DFT results

Mo(100)/1L PdSe2 contact | r2SCAN+rVV10 (remark: the sheet didn't stay whole) | unrelaxed work of separation 5.271 J/m² | spacing 1.594 Å | work function of the contact 3.895 eV | change of vacuum level on adding the sheet 1.178 eV
TbCo12B6 (R-3m, #166) | r2SCAN | states at the Fermi level 0.58 per eV per atom